r2SCAN+rVV10 gives fcc Au (111)/layered LiNbO2 (0001) a shortest distance across of 2.80 Å and an interface dipole of 3.66 eV.
r2SCAN+rVV10 predicts that fcc Au (111)/rhombohedral Ga7Te10 (01-12) has a shortest distance across of 2.47 Å and an interface dipole of 0.354 eV.
r2SCAN+rVV10 gives cubic V3Sb (100)/hexagonal CdS (11-20) a shortest distance across of 2.27 Å and an interface dipole of -1.33 eV.
r2SCAN+rVV10 predicts that tetragonal Sn (110)/scheelite-type SrZnF4 (101) has a shortest distance across of 2.10 Å and an interface dipole of -0.36 eV.
r2SCAN+rVV10 predicts that I41md NbAs(001) on Fm-3m Ir(100) has a shortest distance across of 2.45 Å.
r2SCAN+rVV10 predicts that hexagonal Ti2GaC (0001)/hexagonal MoSe2 (0001) has a shortest distance across of 2.51 Å and an interface dipole of 0.126 eV.
r2SCAN+rVV10 gives orthorhombic Pd3S (001)/cubic AlSb (110) a shortest distance across of 2.45 Å.
r2SCAN+rVV10 gives trigonal SiO2 (01-11)/cubic SrTe (100) a shortest distance across of 2.37 Å.
r2SCAN+rVV10 gives Pm-3m TmIn3(110) on R-3c Al6Ge5(10-11) a shortest distance across of 2.68 Å and an interface dipole of -0.92 eV.
r2SCAN+rVV10 predicts that Fd-3m LaRu2(111) on P3121 AlPO4(0001) has a shortest distance across of 2.33 Å and an interface dipole of -1.45 eV.
r2SCAN+rVV10 predicts that Fm-3m Co2MnGe(111) on P63/mmc CaIn2P2(0001) has a shortest distance across of 2.32 Å and an interface dipole of -0.369 eV.
r2SCAN+rVV10 predicts that tetragonal Cr5B3 (001)/rhombohedral Bi2Te3 (0001) has a shortest distance across of 2.54 Å and an interface dipole of 0.0376 eV.
r2SCAN+rVV10 gives cubic Si (100)/cubic C (100), lattice match 3 a shortest distance across of 1.90 Å.
r2SCAN+rVV10 gives orthorhombic PtSi (100)/monazite NdPO4 (001) a shortest distance across of 1.72 Å and an interface dipole of 0.72 eV.
r2SCAN+rVV10 predicts that MAX-phase Ti2AlN (0001)/palmierite-type Ba3V2O8 (0001) has a shortest distance across of 2.03 Å and an interface dipole of 4.36 eV.
r2SCAN+rVV10 gives cubic TiC (100)/rock-salt SrPo (100) a shortest distance across of 2.86 Å and an interface dipole of 0.56 eV.
r2SCAN+rVV10 gives cubic Ba3SnO (100)/tetragonal BaTiO3 (110) a shortest distance across of 2.54 Å and an interface dipole of -1.00 eV.
r2SCAN+rVV10 predicts that A15 Nb3Te (100)/orthorhombic Sr2Sn (100) has a shortest distance across of 2.90 Å and an interface dipole of 1.58 eV.
r2SCAN+rVV10 predicts that cubic TbHg (100)/orthorhombic Rb2Se3 (010) has a shortest distance across of 2.71 Å and an interface dipole of 1.95 eV.
r2SCAN+rVV10 predicts that fcc Pt (110)/rhombohedral RbLaO2 (10-14), lattice match 2 has a shortest distance across of 2.09 Å and an interface dipole of 3.52 eV.
r2SCAN+rVV10 gives fcc Au (111)/fluorite ThO2 (111) a shortest distance across of 2.32 Å and an interface dipole of 1.12 eV.
r2SCAN+rVV10 predicts that hexagonal Co (0001)/orthorhombic RuP2 (010) has a shortest distance across of 2.08 Å and an interface dipole of -0.28 eV.
r2SCAN+rVV10 gives hcp Tl (10-10)/rock-salt KF (100) a shortest distance across of 2.89 Å and an interface dipole of 1.05 eV.
r2SCAN+rVV10 gives cubic Cu3NbS4 (110)/rhombohedral Ba3W2O9 (11-23) a shortest distance across of 1.88 Å.
r2SCAN+rVV10 predicts that P213 PdGa(111) on P63/mmc MoSe2(0001) has a shortest distance across of 2.60 Å and an interface dipole of 0.252 eV.
r2SCAN+rVV10 predicts that monoclinic Ta2Se3 (10-1)/rhombohedral NaTlO2 (10-14) has a shortest distance across of 1.80 Å and an interface dipole of 0.681 eV.
r2SCAN+rVV10 gives P63/mmc Ti2AlC(0001) on F-43m InP(111)B a shortest distance across of 2.42 Å and an interface dipole of -0.533 eV.
r2SCAN+rVV10 predicts that Pm-3m TiRu(100) on F-43m CdTe(100) has a shortest distance across of 2.66 Å and an interface dipole of -0.51 eV.
r2SCAN+rVV10 predicts that fcc Cu (111)/tetragonal MgF2 (110) has a shortest distance across of 2.11 Å and an interface dipole of 0.250 eV.
r2SCAN+rVV10 predicts that rhombohedral NiS (02-21)/SiO2 (100) (P4_12_12) has a shortest distance across of 1.78 Å.
r2SCAN+rVV10 gives cubic SiC2N4 (100)/tetragonal Ba2SnO4 (001) a shortest distance across of 1.31 Å.
r2SCAN+rVV10 predicts that TaN (11-20) (P-62m)/tetragonal SrHBr (001) has a shortest distance across of 3.35 Å.